Computed values

| crystal | symmetry | method | density of states at the Fermi level [per eV per atom] |
|---|---|---|---|
| Ca4MgZn3 | R-3m | r2SCAN | 0.69 |